{"formula": "Ba1 F10 Ti2", "sg": "C2/c, No. 15", "case": "V(F) center, 8f position, fractional coordinates 0.08, 0.36, 0.55, synthesis conditions most favouring the defect", "xc": "r²SCAN with HSE06 band edges", "remark": "further charges may be stable; Its formation energy is below zero at every Fermi level, so either the crystal takes up this defect in bulk, or a competing phase that would limit it isn't listed", "formation energy with the Fermi level at midgap [eV]": -2.01}